Simulation summary

harmonic phonons (r²SCAN+U, with PBEsol+U's Born charges) gives monoclinic Li$_3$NiMnO$_5$ [No. 12] a r2SCAN+U top-to-bottom frequency ratio of the first phonon gap (1 if gapless) of 1, a zero-point energy (r2SCAN+U) of 74.6 meV atom⁻¹, a vibrational contribution to the entropy at T = 298 K from r2SCAN with a Hubbard U correction of 143 J/(mol K) and a r2SCAN+U harmonic constant-volume heat capacity at 298 K of 182 J/(mol K).